Simulation summary

SevenNet-l3i5 (machine-learned potential) predicts that Ti2TaMo3 (space group P3m1) has a unit cell volume of 98.20 Å³, a number of formula units Z of 1 and a volume per atom of 16.37 Å³.
DFT-PBEsol gives VFePd4 (space group Cmmm) (remark: doubtful) a unit cell volume of 165.1 Å³ and a number of formula units Z of 2.
SevenNet-0 (machine-learned potential) gives AuAgCl6 (space group P312) a unit cell volume (8 atoms) of 203.8 Å³.
DFT-r2SCAN gives Hf₄S (space group Pm-3m, cubic) a unit cell volume (5 atoms) of 108.0 Å³.
DFT-PBEsol gives ZnIn₂GeN₄ (space group I-42m, tetragonal) a unit cell volume of 212.9 Å³ and a number of atoms in the cell of 16.
rev-vdW-DF2 predicts that Co2HfSi2 (space group I4/mmm) has a unit cell volume (Z = 2) of 132.1 Å³.
SevenNet-0 (machine-learned potential) predicts that Sc2TiGaO (space group P4/mmm) (remark: doubtful: it relaxed to a cell whose proportions differ from the given one's by over 8%) has a unit cell volume of 78.98 Å³ and a number of atoms in the cell of 5.
DFT-r2SCAN predicts that NaPd₃Sn₂ (space group P6mm, hexagonal) has a unit cell volume of 122.4 Å³ and a number of formula units Z of 1.
DFT-r2SCAN gives wurtzite zinc oxide a unit cell volume (4 atoms) of 47.23 Å³ and a volume per atom of 11.81 Å³.
DFT-PBE predicts that Cs2Tl7I9 (space group Fmm2) has a unit cell volume of 5352 Å³ and a number of atoms in the cell of 72.
r2SCAN+rVV10 gives Sn₃GeTe₄ (space group Pm, monoclinic) a unit cell volume (8 atoms) of 250.2 Å³ and a volume per atom of 31.27 Å³.
r2SCAN+D3(BJ) gives NbMo₃S₄Se₄ (space group P-6m2, hexagonal) a unit cell volume of 233.2 Å³, a number of formula units Z of 1 and a volume per atom of 19.43 Å³.
MACE-MPA-0 (machine-learned potential) gives GeSc2SeTe3 (space group Imm2) a unit cell volume of 401.0 Å³ and a number of formula units Z of 2.
SevenNet-l3i5 (machine-learned potential) gives GaSnBi₂ (space group Fm-3m, cubic) a unit cell volume (16 atoms) of 447.9 Å³ and a volume per atom of 28.00 Å³.
DFT-r2SCAN gives V₄Os (space group P4₂/mmc, tetragonal) a unit cell volume (40 atoms) of 538.4 Å³ and a volume per atom of 13.46 Å³.
DFT-PBEsol predicts that WReO₆ (space group P4/mmm, tetragonal) has a unit cell volume (Z = 1) of 107.9 Å³.
DFT-r2SCAN gives AlB2-type ThAl₂ a unit cell volume (Z = 1) of 70.35 Å³.
r2SCAN+rVV10 predicts that CaSnF6 (space group R-3) has a unit cell volume (hexagonal axes) of 357.8 Å³ and a number of formula units Z of 3.
DFT-r2SCAN gives Ta₂₇Os₁₈C₂₆ (space group P3, trigonal) a unit cell volume of 3417 Å³ and a number of atoms in the cell of 284.
DFT-PBEsol predicts that Au₂SnBi (space group R-3m, rhombohedral) has a unit cell volume (hexagonal axes) of 283.2 Å³ and a number of atoms in the cell of 12.
DFT-r2SCAN predicts that ZrCu₂Zn₃ (space group P6₃/mmc, hexagonal) has a unit cell volume (12 atoms) of 175.6 Å³.
MACE-MPA-0 (machine-learned potential) gives Mo6MnSe8 (space group R-3) a unit cell volume (hexagonal axes) of 914.7 Å³ and a number of formula units Z of 3.
PET-MAD-S 1.6 (machine-learned potential) gives NbW₃ (space group Pm-3m, cubic) a unit cell volume (4 atoms) of 66.75 Å³ and a volume per atom of 16.69 Å³.
PET-OMAD-S (machine-learned potential) predicts that Cd2MgS3 (space group Imm2) has a unit cell volume of 287.5 Å³ and a number of atoms in the cell of 12.
r2SCAN+rVV10 gives ZnInGeSb3 (space group Cm) a unit cell volume (Z = 2) of 362.4 Å³ and a volume per atom of 30.20 Å³.
MS2 gives NbGe (space group F-43m) a unit cell volume (8 atoms) of 194.5 Å³.
DFT-r2SCAN predicts that Sc₃CuAl₃Ge₂ (space group P-62m, hexagonal) has a unit cell volume of 154.6 Å³ and a number of formula units Z of 1.
optB86b-vdW predicts that PdGeS₄ (space group C2/m, monoclinic) has a unit cell volume of 229.0 Å³ and a number of formula units Z of 2.
MACE-MPA-0 (machine-learned potential) predicts that cadmium oxide (space group I4/m, tetragonal) has a unit cell volume of 324.0 Å³, a number of formula units Z of 8 and a volume per atom of 20.25 Å³.
DFT-r2SCAN gives La₂Cu₂Si (space group Cmmm, orthorhombic) a unit cell volume of 220.5 Å³, a number of atoms in the cell of 10 and a volume per atom of 22.05 Å³.
DFT-r2SCAN gives rock-salt NbC (space group Fm-3m) a unit cell volume of 91.60 Å³, a number of atoms in the cell of 8 and a volume per atom of 11.45 Å³.
revPBE predicts that AsNiO₃ (space group R-3c, rhombohedral) (remark: not the ground state) has a unit cell volume (hexagonal axes, 30 atoms) of 344.9 Å³ and a volume per atom of 11.50 Å³.